Simulation summary

barium zinc gallium germanide (BaZnGa2Ge) (C2) was studied in OFR2, where its D(E) averaged from about 0.4 eV below to about 0.4 eV above EF equals 0.308 states/eV per atom.
A neutral tellurium-on-calcium antisite in calcium lanthanum yttrium telluride (Ca3LaY3Te8) (R-3m) (supercell of 30 atoms) was studied in LDA (remark: doubtful: the cell, or its vacuum, may be too small for this result), where its D(E) averaged from about 0.4 eV below to about 0.4 eV above EF equals 0.258 states/eV per atom.
Within PBEsol, Ta2WCo5 (Pmmm) is found to have a D(E) averaged from about 0.4 eV below to about 0.4 eV above EF of 1.016 states/eV per atom.
intermetallic CrMo2Pt6Zn3 (Cmmm) was studied in vdW-DF (remark: not the ground state), where its D(E) averaged from about 0.4 eV below to about 0.4 eV above EF equals 0.554 states/eV per atom, its DOS spin polarization near EF equals 30.23 % and its largest single-site spin moment (m_max) equals 2.857 μB.
Within HSE06, palladium boride (Pd2B) (I4/mcm) is found to have a D(E) averaged from about 0.4 eV below to about 0.4 eV above EF of 0.293 states/eV per atom.
Within PBEsol, Ga7AsSb6 (R3m) is found to have a D(E) averaged from about 0.4 eV below to about 0.4 eV above EF of 0.053 states/eV per atom, a Hill shear modulus of 31.76 GPa, a polycrystalline Young's modulus (Hill) of 79.54 GPa, a C11 of 100.4 GPa, a C12 of 32.84 GPa and a C13 of 26.76 GPa.
A neutral germanium-on-copper antisite (8-fold site) in calcium copper aluminum germanide (Ca2Cu3AlGe4) (P-4m2) (supercell of 30 atoms) was studied in HSE06, where its D(E) averaged from about 0.4 eV below to about 0.4 eV above EF equals 0.188 states/eV per atom.
Within HSE06, a neutral manganese-on-iridium antisite (13-fold site) in intermetallic Ti5MnIr6 (Immm) (supercell of 24 atoms) is found to have a D(E) averaged from about 0.4 eV below to about 0.4 eV above EF of 0.342 states/eV per atom, a DOS spin polarization near EF of -0.72 %, a M_tot per cell of 6.298 μB and a largest single-site spin moment (m_max) of 4.031 μB.